Computed values

r2SCAN meta-GGA run on GdPb3 (Pm-3m) finished: density = 11.22 g cm⁻³, cohesive energy per atom = 3.50 eV/atom, total density of states (TDOS) at EF = 0.70 per eV per atom
DFT (PBE) run on Heusler Co2HfSn finished: ΔHf = -0.4 eV/atom
vdW-DF3-opt2 run on BaCa5I6F6 (#25) finished: calculated bandgap energy = 3.7 eV
r2SCAN meta-GGA run on Y2AgAu4In (#166) finished: density = 11.97 g cm⁻³, cohesive energy per atom = 4.10 eV/atom, total density of states (TDOS) at EF = 0.453 per eV per atom
r2SCAN+rVV10 run on Cs3OBr (P63/mmc) finished: magnetic moment per atom = 0.0 μB/atom
r2SCAN+rVV10 run on Rh2MnAl (Fm-3m) finished: magnetic moment per atom = 0.0 μB/atom
r2SCAN meta-GGA run on BaYb2Lu2O6 (Cmcm) finished: density = 9.60 g cm⁻³, energy relative to competing phases = 39 meV per atom, cohesive energy per atom = 6.28 eV/atom, total density of states (TDOS) at EF = 0.33 per eV per atom
r2SCAN meta-GGA run on CaCu4P2 (#136) finished: density = 5.96 g cm⁻³, energy relative to competing phases = -24 meV per atom, cohesive energy per atom = 4.00 eV/atom, total density of states (TDOS) at EF = 0.17 per eV per atom